Calculated properties

We ran PET-OMat-S (machine-learned potential) on tetragonal NiPd [I4_1/amd, No. 141] and found that its unit-cell volume is 105.6 Å³ and its number of atoms in the cell is 8.
When α-O [C2/m] is calculated with rVV10 (remark: doubtful), the unit-cell volume is 67.55 Å³ and the number of atoms in the cell is 4.
We ran LDA on MgIn2Se4 [R-3m] and found that its unit-cell volume (hexagonal axes) is 547.7 Å³, its number of formula units Z is 3 and its volume per atom is 26.08 Å³.
When PtNiGeSi [Pmn21] is calculated with LDA, the unit-cell volume is 110.8 Å³ and the number of atoms in the cell is 8.
When orthorhombic AgBaGe [Imm2, No. 44] is calculated with r²SCAN, the unit-cell volume (12 atoms) is 318.1 Å³ and the volume per atom is 26.51 Å³.
We ran HSE06 on Lu2Ni2Al [Immm] and found that its unit-cell volume (Z = 2) is 178.1 Å³.
When MoNb2TaC4 [Pmm2] is calculated with HSE06, the unit-cell volume is 86.38 Å³, the number of atoms in the cell is 8 and the volume per atom is 10.80 Å³.
We ran r²SCAN on orthorhombic CuPdY [Cmcm, No. 63] and found that its unit-cell volume (12 atoms) is 223.4 Å³.